AuCaSi in P-6m2
functional: HSE06 hybrid DFT
unit cell volume: 64.20 Å³
number of formula units Z: 1

Li8Sb2O9 in C2/m
functional: r2SCAN meta-GGA
volume of the conventional unit cell (38 atoms): 361.4 Å³
volume per atom: 9.510 Å³